{"compound": "K2Pt", "space_group": "Pnma, No. 62", "system": "temperature: 600", "method": "PET-OMAD, anharmonic (SCPH), on a structure that the potential relaxed and DFT didn't", "lattice vibrational entropy at T = 600 K (SCPH, ML force field) [J/(mol K)]": 204.9, "lowest temperature of dynamical stability from SCPH with an MLIP [K]": 0.0}
{"compound": "NaCdSb", "space_group": "Pnma, No. 62", "system": "temperature: 600", "method": "PET-OMAD, anharmonic (SCPH), on a structure that the potential relaxed and DFT didn't", "lattice vibrational entropy at T = 600 K (SCPH, ML force field) [J/(mol K)]": 186.9, "lowest temperature of dynamical stability from SCPH with an MLIP [K]": 0.0}
{"compound": "TlCuSb2Te4", "space_group": "R-3m, No. 166", "system": "temperature: 600", "method": "PET-OMAD, anharmonic (SCPH), on a structure that the potential relaxed and DFT didn't", "lattice vibrational entropy at T = 600 K (SCPH, ML force field) [J/(mol K)]": 542.4, "lowest temperature of dynamical stability from SCPH with an MLIP [K]": 0.0, "anharmonicity measure σ^A at 600 K without zero-point motion (SCPH, machine-learned potential)": 0.53}